Formula  Space group  Theory  Remark  net magnetic moment [μB per formula unit]
BiMgO2Br  Amm2  r²SCAN+rVV10  -  0.00
monoclinic scandium vanadium telluride (Sc2VTe5)  C2/m, no. 12  r²SCAN+rVV10  the magnetic order is undecided  1.65
triclinic yttrium molybdenum nitride (YMo2N5)  P-1, no. 2  r²SCAN  the magnetic order is undecided  0.07
tetragonal intermetallic TiHg  P4/nmm, no. 129  r²SCAN+rVV10  -  0.00